| Formula | Symmetry | System | Functional | Result |
|---|---|---|---|---|
| KAgPu2S4 | Cmcm | - | DFT-r2SCAN | formation energy relative to the convex hull 6 meV per atom; cohesive energy per atom 4.45 eV atom⁻¹; theoretical density 6.28 g/cm3; DFT+SOC formation energy -1.675 eV atom⁻¹ |
| Pt4Sc5Zn | P4/mmm | - | DFT-r2SCAN | first-neighbor distance r(Sc–Pt) 2.84 Å; first-neighbor distance r(Sc–Zn) 2.88 Å |
| Lu2O4 | C2/m | conduction electrons | r2SCAN+SOC | thermoelectric power (TEP) at 900 K with doping of 1e+18 per cubic centimetre -833 uV/K; thermoelectric power (TEP) at 900 K with doping of 1e+19 per cubic centimetre -635 uV/K; thermoelectric power (TEP) at 900 K with doping of 1e+20 per cubic centimetre -436 uV/K; thermoelectric power (TEP) at 900 K with doping of 1e+21 per cubic centimetre -238 uV/K |
| ordered Ba0.25Ca0.75S | Cmmm | Imma order | DFT-PBEsol | formation energy per atom -2.1 eV atom⁻¹ |